Task: estimate the HSE06 + SOC result for the ZnSe/GaP₁₋ₓSbₓ (x = 0.375) heterojunction on Ge(110).
Answer: hole barrier from ZnSe into GaP₀.₆₂₅Sb₀.₃₇₅ -1.20 eV and calculated energy gap of ZnSe 2.32 eV

Task: estimate the B3LYP result for Al₂ZnO₄ spinel (Fd-3m).
Answer: enthalpy of formation -2.9 eV per atom
As measured, it has a formation enthalpy of -493.6 kcal/mol, or -3.058 eV/atom (gahnite, 298 K).

Task: estimate the r2SCAN+U result for Pu₃ThCs₂O₁₂ (R-3).
Answer: Pu 6d PDOS per atom integrated over occupied states 1.6, band center ε_6d − E_VBM of occupied Pu states -3.62 eV, Pu 5f PDOS per atom integrated over occupied states 4.7, band center ε_5f − E_VBM of occupied Pu states -2.01 eV, O 2p PDOS per atom integrated over occupied states 4.5 and band center ε_2p − E_VBM of occupied O states -2.58 eV

Task: estimate the r²SCAN result for Zn₂Cu₄TiSc (P4/mmm).
Answer: reflectance trough wavelength 460 nm and reflectance at the dip 38 %

Q: What does HSE give for Mg on Hf's site next to interstitial Li in monoclinic HfO2 (P21/c) (remark: the host may rearrange around Mg_Hf–Li_i(+1))?
A: The complex binding energy (positive if bound) for Mg_Hf⁰ + Liᵢ⁺¹ -> (Mg_Hf-Liᵢ)⁺¹ is 0.58 eV.

Task: estimate the GGA-PBEsol result for MnHfBr6 (R-3) (on the lattice of MnPtBr6).
Answer: max. Γ phonon freq. (computed cell) 231.5 cm-1 and highest spin magnetic moment among all atomic sites 4.331 μ_B

Q: What does r2SCAN+rVV10 give for La₄CBiTe (Cmcm)?
A: The enthalpy of formation is -0.9 eV per atom.

Q: What does r2SCAN+U give for Nb₂Mn₂Zn₂O₉ (P-3c1)?
A: The electron band mass is 0.68 m_0.